| Formula | Space group | Functional | Volume by the RPA [Å³ per atom] |
|---|---|---|---|
| Cs2Po | #189 | the RPA on the volume (on PBEsol's orbitals) | 54.33 |